{"formula": "orthorhombic RhGeTe", "sg": "Pbca, #61", "case": "nitrogen-for-tellurium substitution, in the growth that favours it most", "xc": "r2SCAN with HSE06 band edges", "formation energy (EF = Eg/2) [eV]": 4.92}
{"formula": "triclinic CuIrS2", "sg": "P1, #1", "xc": "r2SCAN", "cohesive energy with SOC [eV/atom]": 4.38}
{"formula": "Lu2MoO6", "sg": "C2/c", "case": "temperature: 300", "xc": "HSE06", "BTE-calculated κ_latt in the direction of easiest heat flow at 300 K (DFT-HSE06) [W/(m·K)]": 2.86, "κL,avg (300 K, isotopically pure, BTE, HSE06) [W/(m·K)]": 2.40, "4-phonon scattering normalised by total scattering for heat-transporting modes at 300 K (phonon Boltzmann equation, HSE06 hybrid DFT) [%]": 7.0, "Λ50 at 300 K (phonon BTE, HSE06) [nm]": 22.0, "lattice thermal conductivity κa at 300 K (Boltzmann transport, HSE06 hybrid functional) [W/(m·K)]": 2.26, "HSE06-BTE κl ∥ b at 300 K [W/(m·K)]": 2.10}
{"formula": "triclinic C32H26P2O4", "sg": "P-1, #2", "xc": "rVV10", "Hill shear modulus [GPa]": 5.65, "Hill-averaged Young's modulus [GPa]": 15.06, "Hill-averaged Poisson ratio": 0.333}
{"formula": "triclinic C16H11ClO", "sg": "P1, #1", "case": "-1% biaxial strain in the (001) plane", "xc": "r2SCAN+D3(BJ)", "longest Cl–X distance (X = first-shell neighbor) [Å]": 1.735, "lattice strain Δd/d0 of the (001) planes [%]": 0.916}
{"formula": "monoclinic CsYCoBr6", "sg": "C2, #5", "xc": "r2SCAN+U+rVV10", "effective DOS Nv (T = 300 K) [cm^-3]": 2.4e+20, "splitting between the top valence band and the next same-spin band [eV]": 0.01, "energy separation between the spin-up and spin-down valence-band maxima [eV]": 0.12}
{"formula": "monoclinic LaSc3Te6", "sg": "P21/m, #11", "xc": "HSE06", "calculated Eg^dir [eV]": 0.49}
{"formula": "tetragonal NpCuAs2", "sg": "P4/nmm, #129", "xc": "r2SCAN", "minimum copper–arsenic bond distance d_min [Å]": 2.49, "first-neighbor distance r(As–As) [Å]": 2.78, "minimum neptunium–arsenic bond distance d_min [Å]": 3.00}
{"formula": "wolframite-type MgMoO4", "sg": "P2/c", "case": "Mo 3d5/2 core level", "xc": "HSE06", "binding energy below the valence band edge [eV]": 228.67}
{"formula": "orthorhombic Rb3AuGe4", "sg": "Pmmn, #59", "xc": "r2SCAN", "density-of-states mass of conduction electrons [mₑ]": 1.0, "effective DOS Nc (T = 300 K) [cm^-3]": 2.6e+19, "spacing of the two lowest CBs [eV]": 0.00, "hole effective mass mh* [mₑ]": 0.59, "effective hole mass for density of states calculations [mₑ]": 3.4, "effective DOS Nv (T = 300 K) [cm^-3]": 1.5e+20}
{"formula": "Ba2RhO4", "sg": "I4/mmm", "xc": "r2SCAN", "G [GPa]": 50.1, "Young modulus [GPa]": 132, "ν": 0.32, "volumetric mass density [g cm⁻³]": 6.86, "B [GPa]": 118, "universal anisotropy index A^U": 0.41}
{"formula": "orthorhombic Rb2AgCdCl5", "sg": "Cmc21, #36", "xc": "r2SCAN+SOC", "VB spin splitting [meV]": 110, "linear-in-k valence-band spin-splitting parameter [eV Å]": 0.51, "conduction-band spin splitting Δc [meV]": 0.00}